{"formula": "AgInSn₃", "sg": "C2/m", "xc": "DFT-r2SCAN", "density of states within about 0.2 eV of the Fermi level [states/eV per atom]": 0.440}